Crystal & Space group & System & Theory & Remark & Formation energy [eV] \\
\hline
Cu1 Nb2 Ti1 & P4mm & neutral hydrogen in an interstitial position (H$_{i}$), 32-atom supercell, referenced to the pure elements & DFT (LDA) & doubtful: it includes the strain energy of another functional's geometry & -0.72 \\
HgPb2Br4 & C2/m & neutral Br-on-Hg antisite, 35-atom cell, from the pure elements & r²SCAN+rVV10+SOC & doubtful: it includes the strain energy of another functional's geometry & -0.08 \\